Calculated properties

vdW-DF3-opt1 run on rhombohedral ScAuS2 (R3m, rhombohedral) finished: volume of the unit cell (hexagonal axes, Z = 3) = 240.6 Å³
SCAN run on tetragonal BaAl4 (I4/mmm, tetragonal) finished: volume of the unit cell = 234.3 Å³, number of atoms in the cell = 10
CHGNet 0.3.0 (machine-learned potential) run on Bi (Im-3m) finished: volume of the unit cell = 64.50 Å³, number of atoms in the cell = 2
DFT-r2SCAN run on rock-salt YAs finished: volume of the unit cell (8 atoms) = 197.6 Å³